Calculated properties

## K3MnCl5 in I4/mcm
r2SCAN+rVV10 results
remark: other calculations of this phase find no net moment
magnetic moment: 5.00 μB per formula unit

## TaI3Br2 in P-62c
optB86b-vdW results
magnetic moment: 0.00 μB/formula unit

## TiAu4 in I4/m
r2SCAN meta-GGA results
magnetic moment: 0.00 μB per formula unit

## CsCl-type ScZn
r2SCAN meta-GGA results
total spin moment: 0.00 μB per formula unit

## monoclinic Mn₃NiP₄ in Pm
r2SCAN meta-GGA results
net moment m per formula unit: 0.00 μ_B

## tetragonal SrSc₄TiRu₄ in P4/nmm
r2SCAN meta-GGA results
net moment: 0.00 μB/formula unit

## FePtNi2 in P4/mmm
v2-sregTM results
net magnetic moment: 4.97 μB per formula unit

## LaMnCoSi2 in I-4m2
r2SCAN meta-GGA results
total spin moment: 0.00 μB/formula unit

## orthorhombic FeSO₄ in Pmn2₁
HSE06 hybrid DFT results
remark: not the ground state
magnetic moment: 4.00 μB/formula unit

## Co2AlGe in Fm-3m
r2SCAN meta-GGA results
magnetic moment: 1.34 μB per formula unit

## hexagonal Y₃NiBS₇ in P6₃
r2SCAN meta-GGA results
magnetic moment: 0.00 μB per formula unit

## tetragonal Mg₂GdCu in I4/mmm
HSE06 hybrid DFT results
magnetic moment: 0.00 μB/formula unit

## monoclinic Fe₂Ni₆Rh in C2/m
r2SCAN meta-GGA results
total magnetic moment per formula unit: 11.26 μB

## L12 Ni3Fe in Pm-3m
DFT-LDA results
total magnetic moment per formula unit: 4.61 μB

## Ti3MoGa2 in Cmmm
r2SCAN meta-GGA results
total spin moment: 0.00 μB per formula unit

## orthorhombic BaCuScTe₃ in Cmcm
r2SCAN meta-GGA results
magnetic moment: 0.00 μB/formula unit

## trigonal Mn₂BiBr in P3m1
HSEsol results
total spin moment per formula unit: 0.00 μB

## orthorhombic GdCdIn₂ in Cmcm
r2SCAN meta-GGA results
magnetic moment: 0.00 μB/formula unit

## tetragonal AgZn₂GaSe₄ in I-42m
HSE06+D3 results
net magnetic moment: 0.00 μB per formula unit

## CrFe2Si3 in Cmmm
vdW-DF2 results
remark: another spin order may be lower
total magnetic moment per formula unit: 4.64 μB

## tetragonal HgCd₂BeTe₄ in I-42m
r2SCAN+rVV10 results
magnetic moment: 0.00 μB per formula unit

## monoclinic Au₅CoCu₄Bi₂ in Cm
DFT-LDA results
remark: not the ground state
total magnetic moment: 1.40 μB per formula unit

## orthorhombic NaNpBr₄ in Imma
r2SCAN+U results
total spin moment: 0.00 μB per formula unit

## orthorhombic Y₇B in Amm2
r2SCAN meta-GGA results
remark: the magnetic order is undecided
total magnetic moment: 4.29 μB/formula unit

## tetragonal Ag₂CuSbS₄ in I-42m
HSE06 hybrid DFT results
magnetic moment: 0.00 μB/formula unit

## hexagonal VSe in P6₃/mmc
HSE06 hybrid DFT results
remark: not the ground state
magnetic moment per formula unit: 3.0 μB

## orthorhombic Ba₄Ag₄ZnCoO₄Se₄ in Cmmm
DFT (PBEsol) results
remark: another spin order may be lower
magnetic moment: 2.75 μB/formula unit

## rhombohedral Fe₆Ga in R-3m
DFT (PBEsol) results
magnetic moment: 12.59 μB per formula unit

## breyite (CaSiO₃) in P-1
r2SCAN meta-GGA results
total magnetic moment: 0.00 μB per formula unit

## orthorhombic Cu₂CdSnTe₂S₂ in Fmm2
r2SCAN meta-GGA results
total magnetic moment: 0.00 μB per formula unit

## CrAlSe3 in Cmc21
MS-B86bl results
net moment per formula unit: 3.00 μB

## cubic CrI₃ in Pm-3m
HSE06 hybrid DFT results
remark: another spin order may be lower
total magnetic moment: 3.00 μB per formula unit